Calculated properties

PBEsol gives In₅N₃As₂ (R3m, rhombohedral) a unit cell volume (hexagonal axes) of 596.0 Å³ and a number of atoms in the cell of 30.

MACE-MPA-0 (machine-learned potential) predicts that In2AlGaO6 (Imm2) has a cell volume (20 atoms) of 326.5 Å³ and a volume per atom of 16.33 Å³.